crystal & symmetry & system & method & remark & result \\
\hline
B8O & Cm & - & r²SCAN & - & average frequency weighted by the B partial VDOS 752 cm⁻¹; average frequency weighted by the O partial VDOS 645 cm⁻¹ \\
AsCaCuN & P4/nmm & - & LDA & - & cell volume per atom 15 A^3/atom \\
As2Mn3Ni3P & P-62m & - & r²SCAN & - & EFG tensor eigenvalue Vzz for Mn 1.76 ×10²¹ V/m²; EFG asymmetry (Mn) 0.92; magnitude of CQ(Mn) 14.1 MHz; highest nuclear quadrupole resonance frequency of manganese 3.77 MHz; EFG tensor eigenvalue Vzz for Ni 1.13 ×10²¹ V/m²; EFG asymmetry (Ni) 0.75 \\
Ni4RhTi & F-43m & - & r²SCAN & - & ε2 at 3 eV excluding the intraband (Drude) term 21; ε2 at 5 eV excluding the intraband (Drude) term 7.1 \\
Ga13Sn3 & Amm2 & - & r²SCAN & - & per-atom electron population of the occupied Ga(4s) states 1.2; EF-referenced center of mass of the occupied Ga 4s partial DOS -5.59 eV; per-atom electron population of the occupied Ga(4p) states 1.9; EF-referenced center of mass of the occupied Ga 4p partial DOS -4.11 eV; per-atom electron population of the occupied Sn(5s) states 1.4; EF-referenced center of mass of the occupied Sn 5s partial DOS -6.52 eV \\
Cl6InLiNp & P-31c & - & r2SCAN+U & - & cell volume per atom 30 A^3/atom \\
Br8LaRbSr2 & P2/m & - & r2SCAN+rVV10 & - & m* of holes at 21° from the a-axis 2.3 m0; valence-band hole effective mass at an angle of 21° to the reciprocal axis c* 20 m0; hole mass along the b-axis 40 m0 \\
O7S2Zn & P-1 & n-type carriers & r2SCAN + spin-orbit coupling & - & thermopower at 900 K for a doping level of 1e+18 cm⁻³ -562 uV/K; thermopower at 900 K for a doping level of 1e+19 cm⁻³ -365 uV/K; thermopower at 900 K for a doping level of 1e+20 cm⁻³ -179 uV/K \\
Sb5Ti10V & C2 & neutral Sb vacancy (next to 8 Ti and 2 V), 32-atom simulation cell & N12 & doubtful: the average over energy may be far from the value at the Fermi level itself, and can even change the other way & DOS near EF (about ±0.4 eV) 1.165 states/eV per atom \\
Cu3RhY2 & Fmmm & - & r²SCAN & - & ħω_p (intraband, unscreened) 4.07 eV; minimum unscreened plasma energy over polarizations 3.54 eV; lowest bulk plasmon energy 12.07 eV; localised surface plasmon Q factor (−ε1/ε2) for 633 nm light 0.18; solar absorptance of an opaque sample 39 %; daylight transmission at 10 nm thickness 24 % \\
FeLaO6SnSr & Pc & substitutional Mn impurity at the Fe site, site fraction 1/4 & r2SCAN+rVV10 & not the ground state & M_tot per cell 19 Bohr magnetons; largest atomic spin magnetic moment 4.049 Bohr magnetons \\
BeMgO2 & Pna21 & - & r²SCAN & - & pressure dependence ∂νi/∂P of the highest-frequency vibration 5.3 cm-1/GPa; mode Grüneisen parameter of the highest-frequency phonon 1.03; smallest Gruneisen parameter of phonon modes at 50 cm-1 and above -0.29; volumetric elastic modulus 166 GPa \\
HgIn4Se3 & P2/c & - & SG4 & doubtful: it includes the strain energy of another functional's geometry & formation energy from the elements -0.3 eV atom⁻¹ \\
Ca2O6RuY & Pc & - & r²SCAN & - & EFG tensor eigenvalue Vzz for Y -9.70 ×10²¹ V/m²; EFG asymmetry (Y) 0.89; EFG tensor eigenvalue Vzz for Ru -2.81 ×10²¹ V/m²; EFG asymmetry (Ru) 0.43; magnitude of CQ(Ru) 31.2 MHz; highest nuclear quadrupole resonance frequency of ruthenium 9.05 MHz \\
CaYAu2 & P4/mmm & - & r²SCAN & - & cell volume per atom 23 A^3/atom \\
WTeCl4 & P-1 & - & HSE06+D3(BJ) & - & bulk modulus B 13 GPa \\